DFT results

Ba2AlRuO6 [Fm-3m, #225] was studied in r²SCAN, where its volume of the conventional unit cell equals 492.0 Å³, its number of atoms in the cell equals 40 and its volume per atom equals 12.30 Å³. Hf3TiN4 [P4/mmm, #123] was studied in LDA, where its volume of the conventional unit cell (8 atoms) equals 85.86 Å³. Within LDA, TiNbSi2As2 [P4mm, #99] is found to have a volume of the conventional unit cell (6 atoms) of 91.67 Å³. Within r²SCAN, Ba2ZnF6 [I4/mmm, #139] is found to have a volume of the conventional unit cell of 271.3 Å³, a number of atoms in the cell of 18 and a volume per atom of 15.07 Å³. Within r²SCAN, FeSi-type RuGe is found to have a volume of the conventional unit cell of 114.6 Å³, a number of formula units Z of 4 and a volume per atom of 14.32 Å³. Within PBE, Ti2BS [P6_3/mmc, #194] is found to have a volume of the conventional unit cell of 106.5 Å³ and a number of formula units Z of 2. PbBi2O4 [C2/m, #12] was studied in r²SCAN, where its volume of the conventional unit cell (14 atoms) equals 254.2 Å³. Within r²SCAN, Sc3Ag3VS8 [R-3m, #166] is found to have a volume of the conventional unit cell (hexagonal axes) of 902.1 Å³, a number of formula units Z of 3 and a volume per atom of 20.05 Å³.